First-principles data

When Al2 C1 S1 in P-3m1 (temperature: 900, bands: hse06, carriers: holes, doping: 19) is calculated with derived from AMSET without the carriers' screening of phonons (r²SCAN's bands fitted to HSE06's, with spin-orbit coupling), and from the phonons' Boltzmann equation (r²SCAN+rVV10), the figure of merit zT at 900 K and optimal hole doping, with κl scaled from its 300 K value is 0.0436.